* HfTiNb2Ge (hafnium titanium niobium germanide) (I-4m2): r2SCAN ΔH_f -0.39 eV/atom
* Ag2CdO(CO3) (Pmn21): r²SCAN+rVV10 ΔH_f -0.80 eV/atom
* Li7Cu2Cl11 (lithium copper chloride) (P-1): r2SCAN ΔH_f -1.63 eV/atom
* Ta2N3 (tantalum nitride) (Cmcm): r2SCAN ΔH_f -1.19 eV/atom
* LiMoO3 (lithium molybdenum oxide) (R3c): r2SCAN ΔH_f -2.19 eV/atom
* K2NaCu3P2 (potassium sodium copper phosphide) (R-3m): r2SCAN ΔH_f -0.35 eV/atom
* NbMoSe4 (niobium molybdenum selenide) (Pm): rev-vdW-DF2 ΔH_f -0.77 eV/atom
* TiNb4Be2Si (titanium niobium beryllium silicide) (I4/mcm): r2SCAN ΔH_f -0.34 eV/atom
* ZrTiN2 (zirconium titanium nitride) (R3m): PET-MAD-S 1.6 (machine-learned potential) ΔH_f -1.62 eV/atom
* LaZrI6 (lanthanum zirconium iodide) (P2/m): r²SCAN+rVV10 ΔH_f -1.37 eV/atom
* Ta2Ru5IrB (P4/nmm): r2SCAN ΔH_f -0.46 eV/atom
* KYTe2 (R-3m): LDA ΔH_f -1.43 eV/atom
* Ba3Ho4O9 (barium holmium oxide) (R32): r2SCAN ΔH_f -3.51 eV/atom
* NiCr(BO3)2 (P1): r²SCAN+U ΔH_f -2.12 eV/atom
* Sr2ThC6 (strontium thorium carbide) (I4/mmm): r²SCAN+rVV10 ΔH_f -0.15 eV/atom
* intermetallic MnRu (P6_3/mmc): PBE ΔH_f 0.04 eV/atom